Calculated properties

DFT-HSE06 run on Fe2Ni2Al (R-3m) finished: atomic volume = 12.1 Å³/atom
DFT-r2SCAN run on SnAl₂Au₈ (C2/m) finished: L* (CIELAB colour) = 88, color coordinate a* = 0.00, b* = 1, C* (CIELAB color) = 1
DFT-r2SCAN run on La2PdPtSn4 (Pm) finished: plasma frequency = 3.87 eV, root mean square (RMS) electron velocity on the Fermi surface = 6.20 ×10⁵ m/s, product of resistivity and mean free path = 21.5 ×10⁻¹⁶ Ω m², smallest principal plasma frequency = 2.83 eV, largest principal plasma frequency = 4.34 eV, product of bulk resistivity and mean free path (ρ0λ) along the optimal axis = 17.7 ×10⁻¹⁶ Ω m²
DFT-r2SCAN run on FeZr₆Si₂ (P6̄2m) finished: ΔEf = -0.48 eV per atom
DFT-r2SCAN run on BaZnGa (Cmce) finished: real relative permittivity (n² − k²) at 633 nm = -5.9, imaginary part of the dielectric function at 633 nm = 8.8
DD-RSH-CAM with spin-orbit coupling run on beta-strontium orthosilicate finished: theoretical bandgap = 8.30 eV
DFT-r2SCAN run on In₃Pd₂Mg (Fd3̄m), (111) face finished: electron work function = 4.04 eV
DFT-r2SCAN run on AgRhSr₂C (P4/mmm) finished: ε″ (interband, 0.5 eV) = 5.9, ε″ (interband, 0.75 eV) = 7.8, ε″ (interband, 1 eV) = 9.4, ε″ (interband, 1.25 eV) = 13, ε″ (interband, 1.5 eV) = 14, ε″ (interband, 2 eV) = 14
DFT-r2SCAN run on ordered Mg₀.₇₅Zn₀.₂₅O (Cmmm) finished: Zn 3d electron count per atom (filled states) = 9.9, DOS-weighted average of E − E_VBM over occupied Zn 3d states = -4.24 eV, O 2p electron count per atom (filled states) = 5.5, DOS-weighted average of E − E_VBM over occupied O 2p states = -2.22 eV
r²SCAN+SOC run on BiGa₂O₆As (C2/c), electron transport finished: Seebeck coefficient α for a doping density of 1e+18/cm³ at 600 K = -523 μV K⁻¹, Seebeck coefficient α for a doping density of 1e+19/cm³ at 600 K = -327 μV K⁻¹, Seebeck coefficient α for a doping density of 1e+20/cm³ at 600 K = -147 μV K⁻¹, Seebeck coefficient α for a doping density of 1e+21/cm³ at 600 K = -36 μV K⁻¹
DFT-r2SCAN run on MnPdCoFe₃ (P3m1), external pressure of 20 GPa finished: atomic volume = 11.5 Å³/atom
DFT-r2SCAN run on NiMnPdS4 (Imma) (remark: metallic, and in good metals electrons carry most of the heat) finished: bulk-to-shear modulus ratio = 3.06, vl = 5.33 km s⁻¹, vt = 2.55 km s⁻¹, average sound velocity = 2.86 km s⁻¹, θ_Debye = 334 K, amorphous limit of the lattice thermal conductivity = 0.89 W/(m·K)
r²SCAN+D3(BJ) run on HfZrS2Te2 (C2/m), sheet, 1 layer finished: cleaving energy = 0.31 J/m2
PET-OMat-S (machine-learned potential) run on Ti₃N₂ (R3̄m), at the lattice parameters of Hf₃N₂ finished: lowest zone-center optical phonon frequency (negative if imaginary) = 116.2 cm^-1
DFT-r2SCAN run on Re₆Sr₄O₁₉ (I23), (100) face finished: electron work function = 4.19 eV
r²SCAN, with independent particles run on Hf₃CN (Fddd), gap: HSE06 finished: thickness for OD 3 at 193 nm = 70 nm, index of refraction of the film at 193 nm = 2.26, imaginary refractive index k of the film at 193 nm = 1.49
DFT-HSE06 run on LuNa₃O₃ (Pm3̄m) finished: atomic volume = 13.9 Å³/atom
DFT-r2SCAN run on RuMn₄Ti₅ (P4/mmm) finished: Ti 3d electron count per atom (filled states) = 2.9, barycentre of the filled part of the Ti 3d band referenced to the Fermi energy = -1.86 eV, Mn 3d electron count per atom (filled states) = 5.9, barycentre of the filled part of the Mn 3d band referenced to the Fermi energy = -1.91 eV, Ru 4d electron count per atom (filled states) = 7.4, barycentre of the filled part of the Ru 4d band referenced to the Fermi energy = -2.80 eV
DFT-r2SCAN run on VSiSb (P4/nmm), Mo substituting for V, 1 in 8 finished: N(E) within ~0.4 eV of EF = 0.243 states/eV per atom
r²SCAN+U run on VPrO₃ (P2₁/c), (111) face, terminated by 4 O, with O beneath, from the bulk band edges (remark: 4f levels left out) finished: valence band maximum below the vacuum level = 4.33 eV
DFT-r2SCAN run on Zr3BSe2 (P63/mmc) finished: density ρ = 6.64 g cm⁻³, decomposition energy ΔEd (compound minus competing phases) = -9 meV atom⁻¹, E_coh per atom = 6.07 eV per atom, electronic density of states at the Fermi level N(EF) = 0.31 per eV per atom
DFT-r2SCAN run on ScRb₂F₅ (C2/m) finished: electron DOS mass mde = 10 m_0, effective conduction band density of states (300 K) = 8.4e+20 per cm³, energy separation to the next conduction band = 0.17 eV, hole mass = 32 m_0, valence-band density-of-states effective mass = 32 m_0, Nv at room temperature = 4.5e+21 per cm³
r²SCAN+rVV10 run on Ba3SnO (Imma) finished: B0 = 42 GPa
r²SCAN+rVV10 run on Cs2RuCl6 (Fm-3m) finished: electron DOS mass mde = 5.0 m_0, effective conduction band density of states (300 K) = 2.8e+20 per cm³, ΔE to next CB (same spin) = 0.02 eV, hole mass = 6.5 m_0, valence-band density-of-states effective mass = 5.8 m_0, Nv at room temperature = 3.5e+20 per cm³